DFT results

We ran golden rule with model ε(q) on k·p from HSE with spin-orbit coupling, exact exchange interpolated by composition on AlGaIn₂Sb₄ strained by −2% and found that its base-10 logarithm of the direct electron Auger coefficient is -28.06 cm⁶/s.